According to r²SCAN, Co8Si3Ge (space group Pm-3m, No. 221) (remark: doubtful) has a unit cell volume of 146.4 Å³ and a number of formula units Z of 1.
At the r²SCAN level, CaCu5-type YCo5 shows a unit cell volume of 82.62 Å³ and a number of formula units Z of 1.
According to PBEsol, Y3Ga8 (space group Immm, No. 71) has a unit cell volume (22 atoms) of 426.3 Å³ and a volume per atom of 19.38 Å³.
At the LDA level, AgBC4N4 (space group P-43m, No. 215) shows a volume of the unit cell (10 atoms) of 179.3 Å³.
At the r2SCAN+rVV10 level, LaThVN4 (space group P2_1, No. 4) shows a unit-cell volume (14 atoms) of 219.8 Å³ and a volume per atom of 15.70 Å³.
According to PBEsol, K2NiF4-type Sr2RuO4 has a cell volume of 186.2 Å³ and a number of atoms in the cell of 14.
At the r²SCAN level, NbSiSb (space group P4/nmm, No. 129) shows a unit cell volume of 109.5 Å³ and a number of formula units Z of 2.
At the MACE-MPA-0 (machine-learned potential) level, AgCuO (space group Cmme) (remark: doubtful: it relaxed to a cell whose proportions differ from the given one's by over 8%) shows a volume of the unit cell (12 atoms) of 189.2 Å³.
At the HSE06 level, InTaO4 (space group P2_12_12, No. 18) shows a conventional cell volume (12 atoms) of 145.8 Å³.
According to r2SCAN+D3(BJ), Mg3InO (space group Pm-3m, No. 221) has a conventional cell volume of 80.33 Å³ and a number of atoms in the cell of 5.
According to r²SCAN, PtMo15O47 (space group P1) has a cell volume (63 atoms) of 861.8 Å³ and a volume per atom of 13.68 Å³.
At the PBEsol level, Mg3Pb3Se5Te (space group P3m1) shows a conventional cell volume of 387.8 Å³, a number of formula units Z of 1 and a volume per atom of 32.31 Å³.